Calculations on AuCl (space group P42/ncm) with r2SCAN+rVV10 yield a volume of the conventional unit cell (8 atoms) of 194.1 Å³ and a volume per atom of 24.26 Å³. With r2SCAN+D3(BJ)-ATM, we obtain for MoV3 (space group Cmcm, orthorhombic) a volume of the conventional unit cell (Z = 4) of 218.7 Å³ and a volume per atom of 13.67 Å³. With r2SCAN, we obtain for IrGe2 (space group Cmce) a volume of the conventional unit cell (24 atoms) of 394.1 Å³ and a volume per atom of 16.42 Å³. Calculations on CCr2NTi2 (space group Imma, orthorhombic) with HSE06 yield a volume of the conventional unit cell (24 atoms) of 248.3 Å³ and a volume per atom of 10.35 Å³. Calculations on CdIrF6 (space group R-3) with HSE06 yield a volume of the conventional unit cell (hexagonal axes) of 363.7 Å³ and a number of atoms in the cell of 24. Calculations on Au2AgIn (space group I4/mmm) with PBEsol yield a volume of the conventional unit cell of 142.6 Å³ and a number of atoms in the cell of 8. Calculations on BeCdSe2 (space group Pmn21, orthorhombic) with HSE06 yield a volume of the conventional unit cell of 177.9 Å³, a number of atoms in the cell of 8 and a volume per atom of 22.24 Å³. With r2SCAN, we obtain for ScTi2N2 (space group Immm) a volume of the conventional unit cell (10 atoms) of 124.0 Å³. With PBE, we obtain for Br6MgPb2 (space group P-3m1, trigonal) a volume of the conventional unit cell (Z = 1) of 287.3 Å³. Calculations on Tl3SbO3 (space group P21/c) with r2SCAN+rVV10 yield a volume of the conventional unit cell (Z = 4) of 607.9 Å³. With r2SCAN, we obtain for Zr4SnC2As (space group P-6m2) a volume of the conventional unit cell (Z = 1) of 138.5 Å³. Calculations on Co3Fe4 (space group I4/mmm, tetragonal) with PBEsol yield a volume of the conventional unit cell (Z = 2) of 153.7 Å³ and a volume per atom of 10.98 Å³.